First-principles data

formula & symmetry & theory & remark & result \\
\hline
Ag2HgSiTe4 & I-42m & HSE06+SOC & - & undoped Seebeck coefficient with scattering by density of states (300 K) -805 μV/K; undoped Seebeck coefficient with scattering by density of states (600 K) -404 μV/K; undoped Seebeck coefficient with scattering by density of states (900 K) -270 μV/K \\
Cu2GaAlSe2S2 & C2 & r2SCAN+SOC & - & undoped Seebeck coefficient with scattering by density of states (900 K) -722 μV/K \\
TaS₅ & No. 11 & r2SCAN+SOC & The undoped crystal's own electrons and holes change the coefficient by 10 μV/K or more up to 10²¹ per cm³ at 300 K, up to 10²¹ at 600 K and up to 10²¹ at 900 K, and the second set's often at heavier doping and lower temperature too. Those values, of which some even have their sign reversed, hang on the overlap, and on giving electrons and holes the same relaxation time. r2SCAN can close a real gap. HSE06 gives these bands no gap & undoped Seebeck coefficient with scattering by density of states (300 K) -13 μV/K; undoped Seebeck coefficient with scattering by density of states (600 K) -12 μV/K; undoped Seebeck coefficient with scattering by density of states (900 K) -6 μV/K \\
Cu3VTeS3 & R3m & r2SCAN+SOC & The undoped crystal's own electrons and holes change the coefficient by 10 μV/K or more up to 10¹⁸ per cm³ at 900 K, and the second set's often at heavier doping and lower temperature too. Those values hang on the gap, and on giving electrons and holes the same relaxation time. r2SCAN usually makes a gap too narrow. HSE06 gives these bands a gap of 1.56 eV & undoped Seebeck coefficient with scattering by density of states (600 K) 716 μV/K; undoped Seebeck coefficient with scattering by density of states (900 K) 479 μV/K \\
Sr2BiInO6 & P21/c & r2SCAN+SOC & - & undoped Seebeck coefficient with scattering by density of states (900 K) -844 μV/K \\
Ag₃PO₄ & No. 121 & r2SCAN+SOC & The undoped crystal's own electrons and holes change the coefficient by 10 μV/K or more up to 10¹⁹ per cm³ at 600 K and up to 10²⁰ at 900 K, and the second set's often at heavier doping and lower temperature too. Those values, of which some even have their sign reversed, hang on the gap, and on giving electrons and holes the same relaxation time. r2SCAN usually makes a gap too narrow. HSE06 gives these bands a gap of 1.64 eV & undoped Seebeck coefficient with scattering by density of states (300 K) -707 μV/K; undoped Seebeck coefficient with scattering by density of states (600 K) -362 μV/K; undoped Seebeck coefficient with scattering by density of states (900 K) -250 μV/K \\
K₂SrCdSb₂ & No. 26 & r2SCAN+SOC & The undoped crystal's own electrons and holes change the coefficient by 10 μV/K or more up to 10¹⁸ per cm³ at 600 K and up to 10¹⁹ at 900 K, and the second set's often at heavier doping and lower temperature too. Those values hang on the gap, and on giving electrons and holes the same relaxation time. r2SCAN usually makes a gap too narrow. HSE06 gives these bands a gap of 0.73 eV & undoped Seebeck coefficient with scattering by density of states (300 K) -924 μV/K; undoped Seebeck coefficient with scattering by density of states (600 K) -490 μV/K; undoped Seebeck coefficient with scattering by density of states (900 K) -334 μV/K \\
Hg2SnSiP4 & I-4 & r2SCAN+SOC & The undoped crystal's own electrons and holes change the coefficient by 10 μV/K or more up to 10¹⁸ per cm³ at 900 K, and the second set's often at heavier doping and lower temperature too. Those values hang on the gap, and on giving electrons and holes the same relaxation time. r2SCAN usually makes a gap too narrow. HSE06 gives these bands a gap of 1.17 eV & undoped Seebeck coefficient with scattering by density of states (600 K) -613 μV/K; undoped Seebeck coefficient with scattering by density of states (900 K) -387 μV/K \\
Ca₆Si₂O & No. 225 & HSE06+SOC & - & undoped Seebeck coefficient with scattering by density of states (600 K) -594 μV/K; undoped Seebeck coefficient with scattering by density of states (900 K) -387 μV/K \\
Cs₂UO₄ & No. 139 & r2SCAN+SOC & - & undoped Seebeck coefficient with scattering by density of states (900 K) 844 μV/K \\
Cs₂Ni₃S₄ & No. 194 & r2SCAN+SOC & The undoped crystal's own electrons and holes change the coefficient by 10 μV/K or more up to 10¹⁹ per cm³ at 900 K, and the second set's often at heavier doping and lower temperature too. Those values, of which some even have their sign reversed, hang on the gap, and on giving electrons and holes the same relaxation time. r2SCAN usually makes a gap too narrow & undoped Seebeck coefficient with scattering by density of states (600 K) -659 μV/K; undoped Seebeck coefficient with scattering by density of states (900 K) -528 μV/K \\
LaZnPO & No. 129 & r2SCAN+SOC & The undoped crystal's own electrons and holes change the coefficient by 10 μV/K or more up to 10¹⁸ per cm³ at 900 K, and the second set's often at heavier doping and lower temperature too. Those values hang on the gap, and on giving electrons and holes the same relaxation time. r2SCAN usually makes a gap too narrow. HSE06 gives these bands a gap of 1.40 eV & undoped Seebeck coefficient with scattering by density of states (600 K) -725 μV/K; undoped Seebeck coefficient with scattering by density of states (900 K) -497 μV/K \\
SrIr₂Ge₂ & No. 139 & HSE06+SOC & - & undoped Seebeck coefficient with scattering by density of states (300 K) 0 μV/K; undoped Seebeck coefficient with scattering by density of states (600 K) 0 μV/K; undoped Seebeck coefficient with scattering by density of states (900 K) -1 μV/K \\
ordered CdTe₀.₇₅S₀.₂₅ & No. 25 & r2SCAN+SOC & The undoped crystal's own electrons and holes change the coefficient by 10 μV/K or more up to 10¹⁸ per cm³ at 900 K, and the second set's often at heavier doping and lower temperature too. Those values hang on the gap, and on giving electrons and holes the same relaxation time. r2SCAN usually makes a gap too narrow. HSE06 gives these bands a gap of 1.15 eV & undoped Seebeck coefficient with scattering by density of states (600 K) -675 μV/K; undoped Seebeck coefficient with scattering by density of states (900 K) -451 μV/K \\
Ag₆GeO₄(SO₄) & No. 141 & r2SCAN+SOC & The undoped crystal's own electrons and holes change the coefficient by 10 μV/K or more up to 10²⁰ per cm³ at 300 K, up to 10²⁰ at 600 K and up to 10²¹ at 900 K, and the second set's often at heavier doping and lower temperature too. Those values, of which some even have their sign reversed, hang on the gap, and on giving electrons and holes the same relaxation time. r2SCAN can close a real gap. HSE06 gives these bands a gap of 0.78 eV & undoped Seebeck coefficient with scattering by density of states (600 K) -104 μV/K; undoped Seebeck coefficient with scattering by density of states (900 K) -104 μV/K \\
Ba₅Sb₂O₂ & No. 123 & r2SCAN+SOC & The undoped crystal's own electrons and holes change the coefficient by 10 μV/K or more up to 10¹⁸ per cm³ at 600 K and up to 10¹⁹ at 900 K, and the second set's often at heavier doping and lower temperature too. Those values hang on the gap, and on giving electrons and holes the same relaxation time. r2SCAN usually makes a gap too narrow. HSE06 gives these bands a gap of 0.68 eV & undoped Seebeck coefficient with scattering by density of states (300 K) 57 μV/K; undoped Seebeck coefficient with scattering by density of states (600 K) -19 μV/K; undoped Seebeck coefficient with scattering by density of states (900 K) -58 μV/K \\